Computed values

When ZrVSe$_4$ in #123 is calculated with PET-OMat-S (machine-learned potential), the cell volume is 132.6 Å³ and the number of atoms in the cell is 6.
When TaNi6Sn in P4/mmm is calculated with GGA-PBEsol, the unit-cell volume (8 atoms) is 97.38 Å³.
When Sr$_4$Al$_3$Ga$_3$ in #38 is calculated with GGA-PBEsol, the cell volume is 563.7 Å³ and the number of formula units Z is 2.
We ran r²SCAN on Ti$_4$Mo$_3$Pd in #47 and found that its volume of the conventional unit cell is 124.8 Å³, its number of formula units Z is 1 and its volume per atom is 15.60 Å³.
We ran r2SCAN+rVV10 on VSbO4 in Pbcn and found that its unit cell volume (24 atoms) is 314.4 Å³.
We ran GGA-PBEsol on ZnInAlO4 in Imma and found that its cell volume V is 310.0 Å³, its number of formula units Z is 4 and its volume per atom is 11.07 Å³.
When Mn$_2$Ag in #139 is calculated with r²SCAN, the cell volume (Z = 2) is 94.14 Å³.
We ran r2SCAN+rVV10 on CoCrMoO6 in P42nm and found that its cell volume V is 175.7 Å³ and its number of formula units Z is 2.
We ran PET-OMat-S (machine-learned potential) on Co$_4$NiPtAl$_6$ in #12 and found that its unit cell volume (Z = 2) is 295.0 Å³.
We ran r²SCAN on MoFe4Ir15 in P4/mmm and found that its volume of the unit cell is 278.6 Å³ and its number of formula units Z is 1.
We ran r²SCAN on Rb$_2$CaSn$_2$Se$_4$ in #12 and found that its conventional cell volume is 580.1 Å³ and its number of formula units Z is 2.
We ran r²SCAN on Ga$_4$AlSb$_5$ in #44 and found that its conventional cell volume is 579.3 Å³ and its number of atoms in the cell is 20.
When AlAs is calculated with GFN1-xTB (tight binding), the unit cell volume (8 atoms) is 173.6 Å³.
We ran GGA-PBE on ilmenite-type CuVO3 in R-3 and found that its unit cell volume (hexagonal axes) is 306.6 Å³ and its number of atoms in the cell is 30.
We ran HSE06+D3(BJ) on Ti$_2$NbTe$_6$ in #12 and found that its volume of the unit cell (Z = 2) is 450.7 Å³ and its volume per atom is 25.04 Å³.
When Be$_2$MgCdSe$_4$ in #82 is calculated with r2SCAN+rVV10+SOC, the cell volume V (16 atoms) is 344.0 Å³.
When NiIn2 in Fm-3m is calculated with r²SCAN, the volume of the unit cell is 234.2 Å³ and the number of atoms in the cell is 12.
When Ca2ZnGe3 in P63/mmc is calculated with r²SCAN, the unit cell volume is 266.9 Å³ and the number of atoms in the cell is 12.
We ran r2SCAN+rVV10 on Cu$_4$Nb$_4$Mo$_3$Se$_{14}$ in #148 and found that its unit cell volume (hexagonal axes, Z = 6) is 2868 Å³.
We ran r²SCAN on KIr2BeB in I4mm and found that its cell volume (10 atoms) is 186.7 Å³.
When Mg$_3$TeS$_2$ in #36 is calculated with AM05, the volume of the unit cell (Z = 4) is 635.5 Å³ and the volume per atom is 26.48 Å³.
When AcTiTaO$_6$ in #5 is calculated with r²SCAN, the cell volume V is 498.6 Å³ and the number of formula units Z is 4.
When Ga2V2O7 in C2/m is calculated with r²SCAN, the conventional cell volume is 253.9 Å³, the number of atoms in the cell is 22 and the volume per atom is 11.54 Å³.
When RuO2 in P42/mnm is calculated with PET-MAD-S 1.6 (machine-learned potential), the unit cell volume is 62.38 Å³, the number of formula units Z is 2 and the volume per atom is 10.40 Å³.